DFT results

* C20H16N2O2 [P-1]: r²SCAN+rVV10 formation energy relative to the convex hull 360 meV per atom, atomisation energy per atom 5.10 eV per atom, theoretical density 1.42 g cm⁻³